Compound	Symmetry	Theory	Result
GdRh5	P6/mmm	r²SCAN	mean Gd Bader volume 16.6 Å^3; mean Rh Bader volume 16.8 Å^3
SnIrLa3	Pnma, #62	r²SCAN	mean La Bader volume 25.7 Å^3; mean Ir Bader volume 33.9 Å^3; mean Sn Bader volume 44.0 Å^3
Al4PdNiY2	Amm2, #38	r²SCAN	mean Y Bader volume 16.1 Å^3; mean Ni Bader volume 26.8 Å^3; mean Pd Bader volume 31.8 Å^3; mean Al Bader volume 14.2 Å^3
Ni9Ge2Si	P4/mmm, #123	r²SCAN	mean Ni Bader volume 10.5 Å^3; mean Ge Bader volume 12.2 Å^3; mean Si Bader volume 10.7 Å^3
PbCdZnF6	P-31c	r²SCAN	mean Pb Bader volume 22.5 Å^3; mean Cd Bader volume 14.7 Å^3; mean Zn Bader volume 8.6 Å^3; mean F Bader volume 15.6 Å^3
AlCu2LaGe	P4/nmm, #129	r²SCAN	mean La Bader volume 21.5 Å^3; mean Cu Bader volume 18.7 Å^3; mean Al Bader volume 12.4 Å^3; mean Ge Bader volume 20.1 Å^3
Re2Nd	P6_3/mmc, #194	r²SCAN	mean Nd Bader volume 17.5 Å^3; mean Re Bader volume 20.4 Å^3
IrK2CsO4	I4/mmm, #139	r²SCAN	mean Cs Bader volume 32.2 Å^3; mean K Bader volume 20.1 Å^3; mean Ir Bader volume 18.4 Å^3; mean O Bader volume 16.9 Å^3
hexagonal Al3Pu	P6_3/mmc, #194	r²SCAN	mean Pu Bader volume 22.6 Å^3; mean Al Bader volume 18.1 Å^3
K6HBr5	C2/m	r2SCAN+rVV10	mean K Bader volume 22.6 Å^3; mean H Bader volume 28.2 Å^3; mean Br Bader volume 47.1 Å^3
C15H10BrNO2	Cc, #9	r2SCAN+rVV10	mean C Bader volume 10.6 Å^3; mean H Bader volume 6.5 Å^3; mean O Bader volume 15.5 Å^3; mean N Bader volume 10.6 Å^3; mean Br Bader volume 30.3 Å^3
Ni5Na2O10	P-1, #2	r2SCAN+U	mean Na Bader volume 9.0 Å^3; mean Ni Bader volume 7.0 Å^3; mean O Bader volume 13.4 Å^3
Ba6SbSe2I3	C2/m, #12	r2SCAN+rVV10	mean Ba Bader volume 30.6 Å^3; mean Sb Bader volume 56.5 Å^3; mean Se Bader volume 43.7 Å^3; mean I Bader volume 52.9 Å^3
Mg3SrCs4F12	R-3m, #166	r²SCAN	mean Cs Bader volume 33.2 Å^3; mean Sr Bader volume 16.5 Å^3; mean Mg Bader volume 4.5 Å^3; mean F Bader volume 15.7 Å^3
GaScGe	Cmmm, #65	r²SCAN	mean Sc Bader volume 11.4 Å^3; mean Ga Bader volume 18.9 Å^3; mean Ge Bader volume 23.2 Å^3
C17H16O2	P-1	r2SCAN+rVV10	mean C Bader volume 10.3 Å^3; mean H Bader volume 6.1 Å^3; mean O Bader volume 17.5 Å^3
Tl2PdSr	Cmcm, #63	r²SCAN	mean Sr Bader volume 20.3 Å^3; mean Pd Bader volume 23.6 Å^3; mean Tl Bader volume 29.8 Å^3
NiZn8Ga2	C2/m	r²SCAN	mean Ni Bader volume 13.7 Å^3; mean Zn Bader volume 14.6 Å^3; mean Ga Bader volume 17.5 Å^3
NbHf2Ge	P4/mmm, #123	r²SCAN	mean Hf Bader volume 16.4 Å^3; mean Nb Bader volume 20.8 Å^3; mean Ge Bader volume 22.2 Å^3
SnSc3CN	P-3m1, #164	r²SCAN	mean Sc Bader volume 10.3 Å^3; mean Sn Bader volume 31.9 Å^3; mean C Bader volume 17.2 Å^3; mean N Bader volume 15.2 Å^3
C13H9N3O5	P2_1, #4	r2SCAN+rVV10	mean C Bader volume 9.7 Å^3; mean H Bader volume 5.4 Å^3; mean O Bader volume 16.1 Å^3; mean N Bader volume 9.0 Å^3
Y5IrPd2	Pbam	r²SCAN	mean Y Bader volume 17.9 Å^3; mean Ir Bader volume 38.8 Å^3; mean Pd Bader volume 36.0 Å^3
Y2LaN3	C2/m, #12	r²SCAN	mean La Bader volume 18.8 Å^3; mean Y Bader volume 13.5 Å^3; mean N Bader volume 16.7 Å^3
ScBiS3	P2_1/m, #11	r2SCAN+rVV10	mean Bi Bader volume 23.2 Å^3; mean Sc Bader volume 10.1 Å^3; mean S Bader volume 30.6 Å^3